Simulation summary

compound & space group & theory & remark & result \\
\hline
CaZrGeO5 & P-1 & DFT-r2SCAN & - & unit cell volume 212.8 Å³; number of formula units Z 2; volume per atom 13.30 Å³ \\
CoPtGe2Si2 & R-3m & SevenNet-l3i5 (machine-learned potential) & - & conventional cell volume (hexagonal axes) 276.8 Å³; number of atoms in the cell 18 \\
NbCo6Ti5 & Cmmm & DFT-r2SCAN & doubtful & volume of the unit cell 325.2 Å³; number of formula units Z 2; volume per atom 13.55 Å³ \\
fcc cobalt & - & DFT-r2SCAN & - & unit cell volume (4 atoms) 43.37 Å³ \\
SrPdO3 & Pnma & r2SCAN+rVV10 & - & unit-cell volume 244.6 Å³; number of formula units Z 4 \\
rock salt sodium fluoride & Fm-3m & DFT-PBEsol & - & cell volume V (8 atoms) 99.13 Å³; volume per atom 12.39 Å³ \\
Y2O(PO4)F & Cc & DFT-r2SCAN & - & conventional cell volume 416.5 Å³; number of atoms in the cell 36 \\
zirconium diboride & I4_1/amd & DFT-r2SCAN & - & unit-cell volume (12 atoms) 123.4 Å³; volume per atom 10.28 Å³ \\
MgLa2WO6 & R-3 & PET-OMat-S (machine-learned potential) & - & volume of the conventional unit cell (hexagonal axes, Z = 3) 391.9 Å³ \\
Al2PSb & P4/mmm & optB88-vdW & - & unit cell volume (4 atoms) 84.90 Å³ \\
ordered InGa0.5Al0.5Se3 & R3 & DFT-PBEsol & - & unit-cell volume (hexagonal axes, 30 atoms) 690.3 Å³; volume per atom 23.01 Å³ \\
CuPt-ordered In2AsSb & - & DFT-PBE & - & unit cell volume (hexagonal axes) 401.8 Å³; number of formula units Z 3 \\